Fe$_4$Zn$_5$ (I4/mmm)
functional: r²SCAN
interband ε2 (0.5 eV): 51
interband ε2 (0.75 eV): 35
interband ε2 (1 eV): 24
interband ε2 (1.25 eV): 19
interband ε2 (1.5 eV): 17
interband ε2 (2 eV): 15

Y2CoPt (P4/mmm), on the lattice of Y2CoNi
functional: r²SCAN
elastic constant C12: 80.85 GPa
elastic constant C13: 77.52 GPa
elastic constant C33: 194.5 GPa
elastic constant C44: 52.56 GPa
largest spin moment on one atom: 1.410 μB
Poisson's ratio (Hill average): 0.296

Ca$_2$Ga$_3$HfPt$_4$ (P$\bar{4}$m2)
functional: r²SCAN
mean Bader charge (Ca): 1.44 e
mean Bader charge (Hf): 1.67 e
mean Bader charge (Pt): -1.37 e
mean Bader charge (Ga): 0.31 e

NS$_2$Sc$_6$ (P2$_1$/c)
functional: r²SCAN
interband ε2 (0.5 eV): 46
interband ε2 (0.75 eV): 29
interband ε2 (1 eV): 24
interband ε2 (1.25 eV): 21
interband ε2 (1.5 eV): 16
interband ε2 (2 eV): 11